Simulation summary

| Formula | Space group | Theory | Result |
|---|---|---|---|
| K6Na2MnW6O24·12H2O | R-3m | r2SCAN + spin-orbit coupling | magnetic anisotropy constant 0.031 MJ/m³; magnetic anisotropy energy 0.17 meV per magnetic atom |
| Sr2PdZn3 | Fmmm | DFT (r2SCAN) | volume 24 Å³ per atom |